{"compound": "Au₄Bi₂Sb₃", "space_group": "P6₃/mmc", "method": "r2SCAN+D4", "unit-cell volume (18 atoms) [Å³]": 447.1, "volume per atom [Å³]": 24.84}
{"compound": "RuNi2Al3", "space_group": "Cmmm", "method": "PET-OMat-S (machine-learned potential)", "unit-cell volume (12 atoms) [Å³]": 150.7, "volume per atom [Å³]": 12.56}
{"compound": "Mg2HgZnS4", "space_group": "I-42m", "method": "r2SCAN+rVV10", "unit-cell volume (16 atoms) [Å³]": 357.3, "volume per atom [Å³]": 22.33}
{"compound": "MgNi₅P₂", "space_group": "Immm", "method": "PBEsol", "unit-cell volume (16 atoms) [Å³]": 192.0}